{"formula": "orthorhombic LaSi3Ge2", "sg": "Imm2", "xc": "PET-OMAD-S (machine-learned potential)", "volume of the unit cell [Å³]": 224.7, "number of atoms in the cell": 12, "volume per atom [Å³]": 18.72}